DFT results

Within r2SCAN+rVV10, a-Ti–Zr–Ta–O (21.9 at.% Ti, 6.5 at.% Zr, 4.2 at.% Ta and 67.4 at.% O) (remark: a learned potential made the glass) is found to have a vibrational entropy at 300 K of 2.12 k_B per atom and a zero-point energy of 73.6 meV/atom.
Within r²SCAN, La2Pt6Ge (C2/m) is found to have an energy above hull of 33 meV/atom, a cohesive energy of 6.09 eV/atom, a states at Fermi level of 0.39 per eV per atom, an unenhanced Sommerfeld coefficient of 8.19 mJ/(mol K²), a density of 14.66 g/cm³ and a formation energy with spin-orbit coupling of -0.955 eV/atom.
Mn3Fe (Cmcm, #63) was studied in r²SCAN, where its energy above hull equals 84 meV/atom, its cohesive energy equals 3.50 eV/atom, its states at Fermi level equals 0.63 per eV per atom, its unenhanced Sommerfeld coefficient equals 5.88 mJ/(mol K²) and its density equals 6.99 g/cm³.
Within PBEsol+DMFT, AgCu2InSe4 (I-42m, #121) (in the AgCd2InSe4 lattice) is found to have an electronic heat capacity coefficient γ of 21.160 mJ/(mol K²).
Within r2SCAN+U, Pu3I3Cl5 (P-62m) is found to have an energy above hull of 61 meV/atom, a states at Fermi level of 0.97 per eV per atom, an unenhanced Sommerfeld coefficient of 25.1 mJ/(mol K²), a density of 5.15 g/cm³ and a states at Fermi level with spin-orbit coupling of 0.94 per eV per atom.
RhSn (P213) was studied in PBEsol+DMFT, where its electronic heat capacity coefficient γ equals 1.388 mJ/(mol K²).
Ca2PdPt3Sb4 (P-4m2) was studied in r²SCAN, where its energy above hull equals 72 meV/atom, its cohesive energy equals 4.33 eV/atom, its states at Fermi level equals 0.43 per eV per atom, its unenhanced Sommerfeld coefficient equals 10.1 mJ/(mol K²), its density equals 9.22 g/cm³ and its formation energy with spin-orbit coupling equals -0.755 eV/atom.
ε-nickel nitride (Ni3N) (under uniaxial strain of -1% in the [11-20] direction) was studied in PBEsol+DMFT, where its electronic heat capacity coefficient γ equals 8.052 mJ/(mol K²).
Zn2SiAs3 (Imm2, #44) was studied in r²SCAN, where its energy above hull equals 54 meV/atom, its cohesive energy equals 2.91 eV/atom, its states at Fermi level equals 0.19 per eV per atom, its unenhanced Sommerfeld coefficient equals 2.64 mJ/(mol K²) and its density equals 4.93 g/cm³.
IrNiSi (P4/nmm, #129) was studied in PBEsol+DMFT, where its electronic heat capacity coefficient γ equals 7.263 mJ/(mol K²).
Within PBEsol+DMFT, ScTiMn4 (F-43m) is found to have an electronic heat capacity coefficient γ of 40.122 mJ/(mol K²).
Sc2Tc3Si4 (P21/c, #14) (temperature: 300) was studied in self-consistent phonons (a learned potential corrected by r2SCAN, on DFT's structure as the potential relaxed it when warm), where its vibrational entropy at 300 K by SCPH in a potential corrected to r2SCAN equals 211.5 J/(mol K), its temperature from which it is stable by SCPH in a potential corrected to r2SCAN equals 0.0 K and its anharmonicity σ, without zero-point motion, at 300 K by SCPH in a potential corrected to r2SCAN equals 0.16.
WB6O12 (R-3, #148) was studied in a learned potential, harmonic, at constant volume, without any electrons' part, on a structure that the potential relaxed and DFT didn't, where its harmonic heat capacity at 298 K by a learned potential equals 258 J/(mol K).
Zr2CoPd (C2/m, #12) was studied in r²SCAN, where its energy above hull equals 4 meV/atom, its cohesive energy equals 5.55 eV/atom, its states at Fermi level equals 0.51 per eV per atom, its unenhanced Sommerfeld coefficient equals 4.84 mJ/(mol K²) and its density equals 8.21 g/cm³.
Within r²SCAN, Y3Mg3CuAuGa (P-6, #174) is found to have an energy above hull of 13 meV/atom, a cohesive energy of 3.58 eV/atom, a states at Fermi level of 0.61 per eV per atom, an unenhanced Sommerfeld coefficient of 12.87 mJ/(mol K²), a density of 5.56 g/cm³ and a formation energy with spin-orbit coupling of -0.525 eV/atom.
Within r²SCAN, Mn3Pd7Cu2 (Fmmm) is found to have an energy above hull of 31 meV/atom, a cohesive energy of 4.19 eV/atom, a states at Fermi level of 0.35 per eV per atom, an unenhanced Sommerfeld coefficient of 9.8 mJ/(mol K²) and a density of 9.99 g/cm³.
Within r²SCAN, Au8Al3 with gallium occupying 1 out of 12 aluminum sites is found to have a volume change on forming from the elements of -2.27 %, a heat of formation of -0.2591 eV/atom and an energy above competing phases of 0.0020 eV/atom.
W2IrCo (I4/mmm) was studied in PBEsol+DMFT, where its electronic heat capacity coefficient γ equals 5.176 mJ/(mol K²).
Within r²SCAN, BaGe (barium monogermanide) (Cmcm, #63) is found to have a vibrational entropy (50 K) of 15.8 J/(mol K), a vibrational entropy (100 K) of 40.0 J/(mol K), a vibrational entropy (200 K) of 71.2 J/(mol K), a vibrational entropy (298 K) of 90.6 J/(mol K), a vibrational entropy (600 K) of 125.0 J/(mol K) and a vibrational entropy (1000 K) of 150.4 J/(mol K).
ε-tricopper antimonide (Cu3Sb) was studied in r²SCAN, where its energy above hull equals 101 meV/atom, its cohesive energy equals 3.46 eV/atom, its states at Fermi level equals 0.26 per eV per atom, its unenhanced Sommerfeld coefficient equals 2.44 mJ/(mol K²), its density equals 8.88 g/cm³ and its formation energy with spin-orbit coupling equals 0.104 eV/atom. Experiment gives Cu3Sb (phase not stated) a formation enthalpy of -2.5 kcal/mol (298 K).
YMgPt2Al2 (P-3m1, #164) was studied in r²SCAN, where its energy above hull equals 32 meV/atom, its cohesive energy equals 5.11 eV/atom, its states at Fermi level equals 0.46 per eV per atom, its unenhanced Sommerfeld coefficient equals 6.42 mJ/(mol K²), its density equals 8.45 g/cm³ and its formation energy with spin-orbit coupling equals -1.035 eV/atom.
YScGa (Pnma) was studied in r²SCAN, where its energy above hull equals 0.0 meV/atom, its cohesive energy equals 4.24 eV/atom, its states at Fermi level equals 0.57 per eV per atom, its unenhanced Sommerfeld coefficient equals 3.99 mJ/(mol K²) and its density equals 4.70 g/cm³.
MoPt2Ge2Si (Pmc21, #26) was studied in r²SCAN, where its energy above hull equals 8 meV/atom, its cohesive energy equals 5.36 eV/atom, its states at Fermi level equals 0.20 per eV per atom, its unenhanced Sommerfeld coefficient equals 2.88 mJ/(mol K²), its density equals 11.78 g/cm³ and its formation energy with spin-orbit coupling equals -0.442 eV/atom.
NiIn2GeO6 (R3, #146) was studied in r2SCAN+U, where its isochoric heat capacity (50 K) equals 23 J/(mol K), its isochoric heat capacity (100 K) equals 71 J/(mol K), its isochoric heat capacity (200 K) equals 148 J/(mol K), its isochoric heat capacity (298 K) equals 190 J/(mol K), its isochoric heat capacity (600 K) equals 231 J/(mol K) and its isochoric heat capacity (1000 K) equals 243 J/(mol K).